Calculated properties

* SiTe2 (01-11) [P-3m1]/CdP2 (100) [Pna21] stack: r2SCAN+rVV10 minimum distance across the interface d_min 2.31 Å, interface dipole Δ 0.0140 eV
* Pd3B (001) [Pnma]/La2Hf2O7 (110) [Fd-3m] stack: r2SCAN+rVV10 minimum distance across the interface d_min 1.35 Å, interface dipole Δ 1.74 eV
* Hf3Ge2 (100) [P4/mbm]/Cu2CdSiSe4 (010) [Pmn21] stack: r2SCAN+rVV10 minimum distance across the interface d_min 2.35 Å, interface dipole Δ -1.13 eV
* Hf5Te4 (100) [I4/m]/PbTiO3 (100) [P4mm] stack: r2SCAN+rVV10 minimum distance across the interface d_min 1.93 Å, interface dipole Δ -0.17 eV
* Pm-3m Sc3InN(100) on P21/c Ag2SiS3(001): r2SCAN+rVV10 minimum distance across the interface d_min 2.50 Å, interface dipole Δ -0.895 eV
* F-43m ScNiSb(100) on P63/mmc SrAgP(10-10): r2SCAN+rVV10 minimum distance across the interface d_min 2.23 Å
* Zr (0001) [P63/mmc]/BiInO3 (100) [Pna21] stack: r2SCAN+rVV10 minimum distance across the interface d_min 1.98 Å, interface dipole Δ -0.07 eV
* TiN (100) [Fm-3m]/Lu2SiO5 (20-1) [C2/c] stack: r2SCAN+rVV10 minimum distance across the interface d_min 1.99 Å, interface dipole Δ -0.0196 eV
* W (110) [Pm-3n]/Bi4Ge3O12 (110) [I-43d] stack: r2SCAN+rVV10 minimum distance across the interface d_min 1.77 Å, interface dipole Δ 0.66 eV
* CaO (100) [Fm-3m]/Si (111) [Fd-3m] stack, coincidence cell 3: r2SCAN+rVV10 minimum distance across the interface d_min 1.75 Å
* HfW2 (111) [Fd-3m]/CaMg2Sb2 (0001) [P-3m1] stack: r2SCAN+rVV10 minimum distance across the interface d_min 2.79 Å, interface dipole Δ 2.26 eV
* ZrRu (110) [Pm-3m]/Se (10-10) [P3121] stack: r2SCAN+rVV10 minimum distance across the interface d_min 2.36 Å, interface dipole Δ -0.49 eV
* Ac (111) [Fm-3m]/ZnSiO3 (110) [C2/c] stack: r2SCAN+rVV10 minimum distance across the interface d_min 2.53 Å, interface dipole Δ -1.88 eV
* Ni2Si (001) [Pnma]/HfZrO4 (001) [P21] [ferroelectric hafnia (100)] stack, coincidence cell 4: r2SCAN+rVV10 minimum distance across the interface d_min 1.70 Å, interface dipole Δ 0.781 eV
* Nb4O5 (201) [P42/nmc]/TlInS2 (0001) [P63/mmc] stack: r2SCAN+rVV10 minimum distance across the interface d_min 2.80 Å
* Ti3AlC2 (0001) [P63/mmc]/AgTcO4 (101) [I41/a] stack: r2SCAN+rVV10 minimum distance across the interface d_min 1.94 Å, interface dipole Δ -0.0128 eV
* P21/c Pd7Se2(10-1) on P42/nmc ZrO2(100): r2SCAN+rVV10 minimum distance across the interface d_min 2.12 Å, interface dipole Δ 1.20 eV
* GaPO4 (0001) [P3121]/CaSnO3 (0001) [R-3] stack: r2SCAN+rVV10 minimum distance across the interface d_min 1.84 Å
* Hf3Te2 (001) [I4/mmm]/La2Zr2O7 (110) [Fd-3m] stack: r2SCAN+rVV10 minimum distance across the interface d_min 3.36 Å, interface dipole Δ -0.09 eV
* P4/mbm V3B2(100) on R3m InGaZnO4(11-20): r2SCAN+rVV10 minimum distance across the interface d_min 1.91 Å, interface dipole Δ -0.493 eV
* Sr3SnO (111) [Pm-3m]/YOF (0001) [R-3m] stack: r2SCAN+rVV10 minimum distance across the interface d_min 2.40 Å, interface dipole Δ 0.89 eV
* P-6c2 BaTiSi3O9(0001) on Fm-3m PbS(110): r2SCAN+rVV10 minimum distance across the interface d_min 2.08 Å, interface dipole Δ 0.505 eV
* SiC2N4 (111) [Pn-3m]/BaTe3 (101) [P-421m] stack: r2SCAN+rVV10 minimum distance across the interface d_min 2.50 Å
* SiO2 (100) [P41212]/BaTiO3 (11-20) [R3m] stack: r2SCAN+rVV10 minimum distance across the interface d_min 1.60 Å
* Ag (111) [Fm-3m]/BaMg2P2 (10-11) [P-3m1] stack, coincidence cell 4: r2SCAN+rVV10 minimum distance across the interface d_min 2.67 Å, interface dipole Δ 1.72 eV
* Ni (100) [Fm-3m]/LiF (100) [Fm-3m] stack: r2SCAN+rVV10 minimum distance across the interface d_min 2.20 Å, interface dipole Δ 1.63 eV
* Fm-3m Al(111) on Fd-3m C(110), fit 3: r2SCAN+rVV10 minimum distance across the interface d_min 1.95 Å
* TaN (10-10) [P-6m2]/HfGeO4 (112) [I41/a] stack: r2SCAN+rVV10 minimum distance across the interface d_min 2.00 Å, interface dipole Δ -0.230 eV
* P63/mmc V2AlC(0001) on R-3m Sb2Te2Se(0001): r2SCAN+rVV10 minimum distance across the interface d_min 2.58 Å, interface dipole Δ 0.829 eV
* Pnma SrSnO3(001) on F-43m CdTe(110): r2SCAN+rVV10 minimum distance across the interface d_min 2.19 Å
* CoB (210) [Pnma]/C (100) [Fd-3m] stack: r2SCAN+rVV10 minimum distance across the interface d_min 1.58 Å
* Al (100) [Fm-3m]/Al2O3 (100) [C2/m] stack: r2SCAN+rVV10 minimum distance across the interface d_min 2.98 Å, interface dipole Δ 0.78 eV